At the MACE-MPA-0 (machine-learned potential) level, UPtCu4 (space group F-43m) shows a volume of the unit cell (24 atoms) of 352.3 Å³.

At the PET-MAD-S 1.6 (machine-learned potential) level, MgHgSe<sub>2</sub> (space group P3m1) shows a cell volume V of 224.9 Å³ and a number of formula units Z of 2.

According to r2SCAN meta-GGA, Zr3Cd (space group Pm-3n) has a volume of the conventional unit cell of 177.0 Å³, a number of atoms in the cell of 8 and a volume per atom of 22.12 Å³.

At the r²SCAN+U+rVV10 level, RbMgMnCl<sub>5</sub> (space group C2/c) shows a cell volume V (32 atoms) of 857.0 Å³.

According to vdW-DF2, LaAgGa2 (space group R-3m) has a volume of the unit cell (hexagonal axes, 12 atoms) of 301.3 Å³.

According to GGA-PBEsol, AgIn<sub>2</sub>AlF<sub>6</sub> (space group Fm-3m) has a cell volume of 601.4 Å³ and a number of atoms in the cell of 40.

At the MS0 level, HfRhCuAl (space group F-43m) shows a unit cell volume (16 atoms) of 238.9 Å³.

At the r2SCAN meta-GGA level, TiNi (space group R-3m) shows a volume of the unit cell (hexagonal axes, 6 atoms) of 82.92 Å³.

At the r²SCAN+rVV10 level, CeI3Br (space group Cmcm) shows a unit cell volume of 865.4 Å³ and a number of atoms in the cell of 20.

At the GGA-PBEsol level, Ni2CuZn3 (space group P4/mmm) shows a volume of the unit cell (6 atoms) of 70.85 Å³ and a volume per atom of 11.81 Å³.

According to r2SCAN meta-GGA, AgCd (space group I4/mcm) has a unit cell volume of 617.6 Å³ and a number of formula units Z of 16.

At the EAM (force field) level, Pt5Al (space group C2/m) shows a volume of the conventional unit cell of 180.6 Å³, a number of formula units Z of 2 and a volume per atom of 15.05 Å³.

According to HSE06 hybrid DFT, Mg<sub>18</sub>O<sub>17</sub>(O<sub>2</sub>) (space group P-3m1) has a unit-cell volume of 344.5 Å³ and a number of formula units Z of 1.

According to PET-OMat-S (machine-learned potential), Hg<sub>2</sub>PtCu<sub>3</sub> (space group P-3m1) has a unit cell volume (6 atoms) of 93.40 Å³.

At the r2SCAN meta-GGA level, U3Sb4 (space group I-43d) shows a cell volume of 794.9 Å³ and a number of atoms in the cell of 28.

According to r²SCAN+rVV10, C22H30CoN12O8 (space group P-1) has a unit cell volume of 647.5 Å³, a number of atoms in the cell of 73 and a volume per atom of 8.870 Å³.